First-principles data

We ran a photodiode's simulation (drift-diffusion, with HSE06's gap and AMSET on r²SCAN's bands) on orthorhombic PbGa<sub>2</sub>O<sub>5</sub> (space group Cmcm) (wavelength: 355, thickness: 2000, diameter: 80, bias: 5, gap: HSE06, bands: semilocal) and found that its photodiode f<sub>3dB</sub> is 3.62 GHz, its quantum efficiency η at λ = 355 nm is 100 %, its bandwidth-efficiency product (BEP) is 3.62 GHz and its saturation photocurrent density is 962.5 A/cm².
When orthorhombic K<sub>2</sub>Sn<sub>2</sub>O<sub>3</sub> (space group Pmmn) is calculated with a photodiode's simulation (drift-diffusion, with HSE06's gap and AMSET on r²SCAN's bands), the photodiode f<sub>3dB</sub> is 25.32 GHz, the bandwidth-efficiency product (BEP) is 23.80 GHz, the saturation photocurrent density is 4127.9 A/cm² and the quantum efficiency η at λ = 580 nm is 94 %.
When cubic TlPaO<sub>3</sub> (space group Pm-3m) is calculated with a photodiode's simulation (drift-diffusion, with HSE06's gap and AMSET on r²SCAN's bands), the photodiode f<sub>3dB</sub> is 3.99 GHz, the bandwidth-efficiency product (BEP) is 3.99 GHz, the saturation photocurrent density is 1484.0 A/cm² and the quantum efficiency η at λ = 266 nm is 100 %.
When α-triphosphorus pentanitride (space group C2/c) (wavelength: 248, thickness: 2000, diameter: 50, bias: 3, gap: HSE06, bands: semilocal, shift: -0.42) is calculated with a photodiode's simulation (drift-diffusion from r²SCAN and HSE06, with an input set by hand) (remark: with an input set by hand), the photodiode f<sub>3dB</sub> is 2.40 GHz, the quantum efficiency η at λ = 248 nm is 99 %, the bandwidth-efficiency product (BEP) is 2.39 GHz and the saturation photocurrent density is 211.8 A/cm².